Calculated properties

[DFT-r2SCAN] ordered Ba0.5Ca0.5TiO3 (Amm2), +1.5% isotropic strain within the (010) plane: longest Ca–neighbour distance in the first coordination sphere = 2.952 Å, out-of-plane strain ε_⊥ for the (010) orientation = -0.706 %